tetragonal LaPdGeSi<sub>2</sub> (I4mm)
functional: DFT-r2SCAN
modulus of rigidity: 51.1 GPa
modulus of elasticity in tension: 132 GPa
Poisson's ratio ν: 0.29
calculated density: 6.51 g cm⁻³
inverse volume compressibility: 105 GPa
universal anisotropy factor A<sub>U</sub>: 0.08

trigonal hafnium zirconium bismuth arsenide (HfZr<sub>3</sub>Bi<sub>2</sub>As<sub>2</sub>) (P3m1)
functional: DFT-r2SCAN
modulus of rigidity: 59.7 GPa
modulus of elasticity in tension: 151 GPa
Poisson's ratio ν: 0.27
calculated density: 9.23 g cm⁻³
inverse volume compressibility: 108 GPa
universal anisotropy factor A<sub>U</sub>: 0.93

Mn2Pd8In (C2/m)
functional: DFT-r2SCAN
modulus of rigidity: 55.3 GPa
modulus of elasticity in tension: 149 GPa
Poisson's ratio ν: 0.34
calculated density: 10.6 g cm⁻³
inverse volume compressibility: 158 GPa
universal anisotropy factor A<sub>U</sub>: 0.92

tetragonal ZrNiBN (P4/nmm)
functional: DFT-r2SCAN
modulus of rigidity: 151 GPa
modulus of elasticity in tension: 378 GPa
Poisson's ratio ν: 0.25
calculated density: 7.14 g cm⁻³
inverse volume compressibility: 254 GPa
universal anisotropy factor A<sub>U</sub>: 0.36

tetragonal calcium chromium platinum phosphide (Ca<sub>2</sub>CrPt<sub>7</sub>P<sub>3</sub>) (I-4m2)
functional: DFT-r2SCAN
modulus of rigidity: 58.0 GPa
modulus of elasticity in tension: 156 GPa
Poisson's ratio ν: 0.34
calculated density: 12.1 g cm⁻³
inverse volume compressibility: 165 GPa
universal anisotropy factor A<sub>U</sub>: 0.02

SrAu2S4 (I41/a)
functional: DFT-r2SCAN
modulus of rigidity: 20.7 GPa
modulus of elasticity in tension: 55.6 GPa
Poisson's ratio ν: 0.34
calculated density: 6.37 g cm⁻³
inverse volume compressibility: 53.9 GPa
universal anisotropy factor A<sub>U</sub>: 2.7

orthorhombic Y<sub>2</sub>Se<sub>2</sub>S (Immm)
functional: r2SCAN+rVV10
modulus of rigidity: 28.3 GPa
modulus of elasticity in tension: 71.5 GPa
Poisson's ratio ν: 0.26
calculated density: 4.45 g cm⁻³
inverse volume compressibility: 47.3 GPa
universal anisotropy factor A<sub>U</sub>: 2.1

rhombohedral strontium yttrium chromium oxide (Sr<sub>3</sub>YCrO<sub>6</sub>) (R-3c)
functional: r2SCAN+U
modulus of rigidity: 69.4 GPa
modulus of elasticity in tension: 173 GPa
Poisson's ratio ν: 0.25
calculated density: 5.34 g cm⁻³
inverse volume compressibility: 115 GPa
universal anisotropy factor A<sub>U</sub>: 0.35

C14 Laves phase TiFe<sub>2</sub> (P6<sub>3</sub>/mmc)
functional: DFT-r2SCAN
modulus of rigidity: 87 GPa
modulus of elasticity in tension: 218 GPa

tetragonal TiMnAl<sub>6</sub> intermetallic (P4/mmm)
functional: DFT-r2SCAN
modulus of rigidity: 96.2 GPa
modulus of elasticity in tension: 223 GPa
Poisson's ratio ν: 0.16
calculated density: 3.70 g cm⁻³
inverse volume compressibility: 109 GPa
universal anisotropy factor A<sub>U</sub>: 0.19

triclinic C<sub>8</sub>H<sub>20</sub>AlNO (P-1)
functional: r2SCAN+rVV10
modulus of rigidity: 5.5 GPa
modulus of elasticity in tension: 14.2 GPa
Poisson's ratio ν: 0.28
calculated density: 1.14 g cm⁻³
inverse volume compressibility: 10.5 GPa
universal anisotropy factor A<sub>U</sub>: 1.8

ZrPd12In3 (P4/mmm)
functional: DFT-r2SCAN
modulus of rigidity: 51.7 GPa
modulus of elasticity in tension: 140 GPa
Poisson's ratio ν: 0.36
calculated density: 11.1 g cm⁻³
inverse volume compressibility: 165 GPa
universal anisotropy factor A<sub>U</sub>: 1.5